Calculated properties

| Formula | Space group | Functional | Result |
|---|---|---|---|
| cubic Ti6Ni16Si7 | #225 | r2SCAN | stiffness coefficient c11 375 GPa; stiffness coefficient c12 136 GPa; stiffness coefficient c44 113 GPa |
| tetragonal Ca2YZn | #99 | r2SCAN | stiffness coefficient c11 62.9 GPa; stiffness coefficient c12 11.7 GPa; stiffness coefficient c13 17.8 GPa; stiffness coefficient c33 46.7 GPa; stiffness coefficient c44 20.4 GPa; stiffness coefficient c66 21.8 GPa |
| hexagonal ScAg5 | #189 | r2SCAN | stiffness coefficient c11 148 GPa; stiffness coefficient c12 91.8 GPa; stiffness coefficient c13 62.6 GPa; stiffness coefficient c33 163 GPa; stiffness coefficient c44 24.3 GPa |
| La5Sb2AsN | P4/mmm | r2SCAN+rVV10 | stiffness coefficient c11 135 GPa; stiffness coefficient c12 39.9 GPa; stiffness coefficient c13 39.2 GPa; stiffness coefficient c33 113 GPa; stiffness coefficient c44 24.8 GPa; stiffness coefficient c66 41.9 GPa |
| orthorhombic YSnGe | #63 | r2SCAN | stiffness coefficient c44 42.1 GPa; stiffness coefficient c55 73.7 GPa; stiffness coefficient c66 49.5 GPa |
| Bi2ZnSe4 | C2/m | r2SCAN+rVV10 | stiffness coefficient c46 -3.9 GPa |
| triclinic C14H26Mo2N3NaO17 | #1 | r2SCAN+U+rVV10 | stiffness coefficient c24 0.6 GPa; stiffness coefficient c25 4.3 GPa; stiffness coefficient c26 2.7 GPa; stiffness coefficient c34 -1.1 GPa; stiffness coefficient c35 5.2 GPa; stiffness coefficient c36 -1.8 GPa |
| orthorhombic Pd3Ag2Zn | #65 | r2SCAN | stiffness coefficient c44 80.0 GPa; stiffness coefficient c55 82.1 GPa; stiffness coefficient c66 17.6 GPa |
| ZnTi3N2 | P63/mmc | r2SCAN | stiffness coefficient c11 356 GPa; stiffness coefficient c12 75.3 GPa; stiffness coefficient c13 112 GPa; stiffness coefficient c33 274 GPa; stiffness coefficient c44 113 GPa |
| Ca2IrCuGa | Imm2 | r2SCAN | stiffness coefficient c11 137 GPa; stiffness coefficient c12 43.9 GPa; stiffness coefficient c13 66.6 GPa; stiffness coefficient c22 97.8 GPa; stiffness coefficient c23 42.5 GPa; stiffness coefficient c33 140 GPa |
| orthorhombic ordered Sn0.5Ge0.5S | #26 | r2SCAN+rVV10 and r2SCAN | stiffness coefficient c11 90.3 GPa; stiffness coefficient c12 35.2 GPa; stiffness coefficient c13 17.4 GPa; stiffness coefficient c22 39.8 GPa; stiffness coefficient c23 15.3 GPa; stiffness coefficient c33 54.1 GPa |
| tetragonal Pr2PdGa12 | #125 | r2SCAN | stiffness coefficient c11 120 GPa; stiffness coefficient c12 46.5 GPa; stiffness coefficient c13 52.7 GPa; stiffness coefficient c33 164 GPa; stiffness coefficient c44 55.3 GPa; stiffness coefficient c66 40.8 GPa |
| Sc2Ni6Ga | C2/m | r2SCAN | stiffness coefficient c44 29.8 GPa; stiffness coefficient c55 55.7 GPa; stiffness coefficient c66 71.6 GPa; stiffness coefficient c15 19.2 GPa; stiffness coefficient c25 -14.6 GPa; stiffness coefficient c35 7.7 GPa |
| triclinic C24H16Cl4Cu2FeN8 | #2 | r2SCAN+rVV10 | stiffness coefficient c11 27.5 GPa; stiffness coefficient c12 18.1 GPa; stiffness coefficient c13 12.7 GPa; stiffness coefficient c22 41.1 GPa; stiffness coefficient c23 13.5 GPa; stiffness coefficient c33 31.8 GPa |
| rhombohedral Na2SrSnS4 | #161 | r2SCAN | stiffness coefficient c11 51.1 GPa; stiffness coefficient c12 18.1 GPa; stiffness coefficient c13 17.2 GPa; stiffness coefficient c33 68.6 GPa; stiffness coefficient c44 15.1 GPa; stiffness coefficient c14 -2.1 GPa |
| orthorhombic YMoN2 | #62 | r2SCAN | stiffness coefficient c11 489 GPa; stiffness coefficient c12 100 GPa; stiffness coefficient c13 94.8 GPa; stiffness coefficient c22 435 GPa; stiffness coefficient c23 126 GPa; stiffness coefficient c33 459 GPa |
| Rb2PbF6 | P-3m1 | r2SCAN | stiffness coefficient c11 48.7 GPa; stiffness coefficient c12 19.5 GPa; stiffness coefficient c13 18.7 GPa; stiffness coefficient c33 39.1 GPa; stiffness coefficient c44 15.6 GPa; stiffness coefficient c14 -1.8 GPa |
| tetragonal Nb5Pd4Au | #123 | r2SCAN | stiffness coefficient c11 353 GPa; stiffness coefficient c12 94.3 GPa; stiffness coefficient c13 153 GPa; stiffness coefficient c33 316 GPa; stiffness coefficient c44 116 GPa; stiffness coefficient c66 21.7 GPa |
| monoclinic Sc4Bi2AsTe | #10 | r2SCAN+rVV10 | stiffness coefficient c44 58.9 GPa; stiffness coefficient c55 57.8 GPa; stiffness coefficient c66 44.7 GPa; stiffness coefficient c15 -18.0 GPa; stiffness coefficient c25 17.9 GPa; stiffness coefficient c35 -0.4 GPa |
| tetragonal La2Mn3IrSi4 | #115 | r2SCAN | stiffness coefficient c11 191 GPa; stiffness coefficient c12 47.6 GPa; stiffness coefficient c13 67.6 GPa; stiffness coefficient c33 173 GPa; stiffness coefficient c44 85.5 GPa; stiffness coefficient c66 55.5 GPa |
| tetragonal YIrPO | #129 | r2SCAN | stiffness coefficient c11 283 GPa; stiffness coefficient c12 129 GPa; stiffness coefficient c13 75.7 GPa; stiffness coefficient c33 152 GPa; stiffness coefficient c44 34.2 GPa; stiffness coefficient c66 126 GPa |
| tetragonal ZrNi2B2 | #139 | r2SCAN | stiffness coefficient c11 387 GPa; stiffness coefficient c12 180 GPa; stiffness coefficient c13 161 GPa; stiffness coefficient c33 428 GPa; stiffness coefficient c44 177 GPa; stiffness coefficient c66 194 GPa |
| tetragonal La2Rh3IrSb4 | #115 | r2SCAN | stiffness coefficient c11 173 GPa; stiffness coefficient c12 82.1 GPa; stiffness coefficient c13 111 GPa; stiffness coefficient c33 181 GPa; stiffness coefficient c44 45.9 GPa; stiffness coefficient c66 29.6 GPa |
| monoclinic Ni2CrSe6 | #12 | r2SCAN+rVV10 | stiffness coefficient c11 46.6 GPa; stiffness coefficient c12 31.2 GPa; stiffness coefficient c13 29.6 GPa; stiffness coefficient c22 113 GPa; stiffness coefficient c23 43.6 GPa; stiffness coefficient c33 97.7 GPa |